{"compound": "Ac₃LaN₄", "space_group": "Cmmm, #65", "method": "r²SCAN", "ΔEf [eV atom⁻¹]": -1.33}
{"compound": "Bi₂Ga₃P", "space_group": "P4/mmm, #123", "method": "MS-PBEl", "ΔEf [eV atom⁻¹]": 0.18}
{"compound": "HfTiAs", "space_group": "P4/nmm", "method": "r²SCAN", "ΔEf [eV atom⁻¹]": -0.99}
{"compound": "Al₂In₇K₇S₁₆", "space_group": "P1, #1", "method": "r²SCAN+rVV10", "ΔEf [eV atom⁻¹]": -1.18}
{"compound": "Ba₄BrFN₂", "space_group": "R3̄m, #166", "method": "PBEsol", "ΔEf [eV atom⁻¹]": -1.57}
{"compound": "Al₃GeN₅Zn", "space_group": "P222₁, #17", "method": "r²SCAN", "ΔEf [eV atom⁻¹]": -1.09}
{"compound": "Al₇F₂₄Pt", "space_group": "P1̄, #2", "method": "r²SCAN0", "ΔEf [eV atom⁻¹]": -3.63}
{"compound": "BiPb₂Rb₂Sb", "space_group": "P3m1, #156", "method": "r²SCAN+rVV10", "ΔEf [eV atom⁻¹]": -0.38}
{"compound": "Hf2CoNi", "space_group": "Amm2", "method": "PBEsol", "ΔEf [eV atom⁻¹]": -0.49}
{"compound": "GeNi₆Zn₂", "space_group": "P6̄2m, #189", "method": "r²SCAN", "ΔEf [eV atom⁻¹]": -0.12}
{"compound": "AsIn₂P", "space_group": "Pca2₁, #29", "method": "r²SCAN+SOC", "remark": "doubtful: it includes the strain energy of another functional's geometry", "ΔEf [eV atom⁻¹]": -0.26}
{"compound": "BiSc₃Se₂", "space_group": "Immm, #71", "method": "PBEsol", "ΔEf [eV atom⁻¹]": -1.32}